DFT results

CdS2O4As2F12 (space group Fdd2, orthorhombic) was studied in r2SCAN meta-GGA, where its elastic constant C44 equals 8.1 GPa, its elastic constant C55 equals 9.3 GPa and its elastic constant C66 equals 16.4 GPa.
AgFeC2O6 (space group R-3, rhombohedral) was studied in r2SCAN+U, where its E above hull equals 0.0 meV atom⁻¹ and its crystal density equals 4.34 g cm⁻³.
Within DFT-LDA, InB3N3Sb (space group P3m1) is found to have a DOS within ~0.2 eV of E_F of 0.092 states/eV per atom.
the Ti5S4 (120) surface (space group I4/m, tetragonal) was studied in r2SCAN meta-GGA, where its vacuum work function equals 3.4 eV.
Zn3Au2Ag (space group Cmmm, orthorhombic) was studied in r2SCAN meta-GGA, where its unscreened intraband plasma energy equals 8.43 eV, its minimum Drude plasma frequency over polarization directions equals 7.94 eV, its plasmonic quality factor −ε_1/ε_2 at 633 nm equals 1.5, its α_s (opaque sample) equals 18 %, its visible transmittance T_vis at a film thickness of 10 nm equals 33 % and its spectral width of the indefinite-permittivity range equals 0.00 eV.
the tetragonal zircon bismuth vanadate (310) surface was studied in r2SCAN+rVV10, where its E_surf equals 0.6 J m⁻².
C6H8I4Hg2N2 (space group P-1) (at 4 GPa) was studied in HSE12, where its calculated min. direct gap equals 2.884 eV.
Al3IrNi2Zr3 (space group P-62m, hexagonal) was studied in r2SCAN meta-GGA, where its G equals 55.5 GPa, its Young's modulus (Y) equals 149 GPa, its transverse contraction ratio equals 0.34, its crystal density equals 7.43 g cm⁻³, its bulk modulus under hydrostatic loading equals 154 GPa and its universal anisotropy index A^U equals 2.4.
InSbS4 (space group Imma, orthorhombic) was studied in HSE06 hybrid DFT, where its calculated E_gap equals 0.9 eV.
Within r2SCAN meta-GGA, SmRe4Si2 (space group P42/mnm) is found to have an unscreened intraband plasma energy of 3.83 eV, a minimum Drude plasma frequency over polarization directions of 3.22 eV, an α_s (opaque sample) of 48 %, a visible transmittance T_vis at a film thickness of 10 nm of 20 % and an avg. Im ε_inter for λ from 800 to 2500 nm of 19.
InCu4Pd (space group F-43m, cubic) was studied in SevenNet-0 (machine-learned potential), where its lowest zone-centre optic mode frequency (negative when imaginary) equals 43.38 1/cm.
Within r2SCAN+U+rVV10, CrInF3 (space group P-1, triclinic) is found to have a Pugh's ratio B/G of 1.91, a v_l of 2.97 km s⁻¹, a shear wave velocity of 1.65 km s⁻¹, a Debye-averaged speed of sound of 1.84 km s⁻¹, a characteristic Debye temperature Θ of 219 K and a minimum phonon thermal conductivity of 0.56 W/(m K).